Simulation summary

r2SCAN meta-GGA gives HgTeO3 in P-1 (gap: HSE06, wavelength: 589, thickness: 500) a computed Kane energy EP of the lowest direct interband transition of 0.01 eV.
r²SCAN+rVV10 gives the rubidium vanadium selenide Rb2VSe3 in C2/m, #12 (gap: HSE06, wavelength: 589, thickness: 500) a computed Kane energy EP of the lowest direct interband transition of 0.00 eV.
r2SCAN meta-GGA gives c-BN a computed Kane energy EP of the lowest direct interband transition of 17.09 eV.